Ni6CoHf2 in C2/m; r2SCAN meta-GGA; states at the Fermi level: 0.78 per eV per atom
eta-phase Fe2Ti4O; r2SCAN meta-GGA; states at the Fermi level: 0.39 per eV per atom